tetragonal CoPt4Ni [P4/mmm] by PBEsol+DMFT => Sommerfeld coefficient 68.52 mJ/(mol K²)
tetragonal IrNiSi [P42/mmc] by PBEsol+DMFT => Sommerfeld coefficient 2.838 mJ/(mol K²)
rhombohedral Ba3MgRhO6 [R-3c] by DFT (r2SCAN) => phonon entropy Sph(50 K) 23 J/(mol K), phonon entropy Sph(100 K) 78 J/(mol K), phonon entropy Sph(200 K) 187 J/(mol K), phonon entropy Sph(298 K) 273 J/(mol K), phonon entropy Sph(600 K) 447 J/(mol K), phonon entropy Sph(1000 K) 583 J/(mol K)
rhombohedral Ba3(AsO4)2 [R-3m] by DFT (r2SCAN) => CV at 50 K 74 J/(mol K), CV at 100 K 146 J/(mol K), CV at 200 K 216 J/(mol K), CV at 298 K 254 J/(mol K), CV at 600 K 300 J/(mol K), CV at 1000 K 315 J/(mol K) [experimental value: heat capacity = 257.21 J/(mol K) (298.15 K)]
orthorhombic Ag [C2221] by a learned potential, harmonic, at constant volume, on a structure that the potential relaxed and DFT didn't => constant-volume heat capacity CV at 298 K (MLIP, harmonic approximation) 24.3 J/(mol K) [experimental value: Ag (Fm-3m): heat capacity = 24.8 J/(mol K) (300 K)]
hexagonal Hf4CuC2S [P-6m2] by DFT (r2SCAN) => energy above the hull (EAH) 99 meV per atom, atomization energy per atom 6.91 eV atom⁻¹, N(EF) 0.55 per eV per atom, band value of the electronic specific heat coefficient 10.32 mJ/(mol K²), crystallographic density Dx 11.42 g/cm³, energy of formation including the spin-orbit interaction -0.976 eV atom⁻¹
cubic Sr4Ga11Ge12 [Pm-3n], element: Sr by a learned potential, harmonic, on a structure that the potential relaxed and DFT didn't => upper-to-lower edge frequency ratio of the lowest phonon band gap (machine-learning potential, 1 if no gap) 1.04, zero-point vibrational energy (ZPVE) from a machine-learning interatomic potential 25.5 meV per atom, vibrational contribution to the entropy at T = 298 K (ML potential) 1110 J/(mol K), Sr-projected average phonon frequency ⟨ω⟩ (ML potential) 52 1/cm
La2NiGa [P4/mmm] by PBEsol+DMFT => Sommerfeld coefficient 7.956 mJ/(mol K²)